According to HSEsol, Ge2SeS (space group Pmc2_1) has a total magnetic moment per formula unit of 0.00 μB.
At the GGA-PBEsol level, GaCo4Mn3 (space group I4/mmm) (remark: doubtful: it relaxed to a cell whose proportions differ from the given one's by over 8%) shows a total magnetic moment per formula unit of 12.00 μB.
At the r2SCAN+U level, MoCrO3 (space group R3c) shows a total magnetic moment per formula unit of 0.00 μB.
According to r2SCAN+rVV10, CdNaCl3 (space group R-3) has a total magnetic moment per formula unit of 0.00 μB.
According to r²SCAN, Rb3SbS4 (space group Cmc2_1) has a total magnetic moment per formula unit of 0.00 μB.
According to r2SCAN+U, PuMnO4 (space group Cmmm) has a total magnetic moment per formula unit of 7.00 μB.
According to r²SCAN, AgBiO3 (space group Im-3) has a total magnetic moment per formula unit of 0.00 μB.
According to DFT-LDA, NiCo5Cu2 (space group P4/mmm) (remark: another spin order may be lower) has a total magnetic moment per formula unit of 8.13 μB.
At the DFT-LDA level, Li2NiMn3O8 (space group R-3m) (remark: not the ground state) shows a total magnetic moment per formula unit of 9.36 μB.
According to r²SCAN, ReW5Al4N12 (space group Amm2) has a total magnetic moment per formula unit of 0.00 μB.
According to r²SCAN, Nb2CaC3 (space group C2/m) has a total magnetic moment per formula unit of 0.00 μB.
According to r2SCAN+U, RuCrLaNaO6 (space group P2_1) has a total magnetic moment per formula unit of 0.00 μB.
According to r²SCAN, GaPt6Ge (space group I-42m) has a total magnetic moment per formula unit of 0.00 μB.
At the r²SCAN level, MnFe4SiB2 (space group I4/mcm) shows a total magnetic moment per formula unit of 11.0 μB.
According to r2SCAN+rVV10, VSbO4 (space group Cc) has a total magnetic moment per formula unit of 0.00 μB.
According to r²SCAN, Mo3FeB3 (space group Cmcm) has a total magnetic moment per formula unit of 1.66 μB.
According to r²SCAN, Cu3Li2 (space group I4/mmm) has a total magnetic moment per formula unit of 0.00 μB.
At the r2SCAN+rVV10 level, Ni3Fe2 (space group I4/mmm) shows a total magnetic moment per formula unit of 7.73 μB.
At the HSE level, MnB2 (space group P6_3/mmc) (remark: other calculations of this phase find no net moment) shows a total magnetic moment per formula unit of 2.97 μB.
According to r²SCAN, Co2IrCr (space group Cmcm) (remark: doubtful) has a total magnetic moment per formula unit of 0.96 μB.
At the r²SCAN level, Co9Fe7 (space group I4/mmm) (remark: another spin order may be lower) shows a total magnetic moment per formula unit of 9.42 μB.
At the r2SCAN+rVV10 level, BaSeS2 (space group P-42_1m) shows a total magnetic moment per formula unit of 0.00 μB.
At the HSE level, Mo2NiO6 (space group Pbcn) shows a total magnetic moment per formula unit of 0.00 μB.
According to r²SCAN, montroydite (HgO) (space group Pnma) has a total magnetic moment per formula unit of 0.00 μB.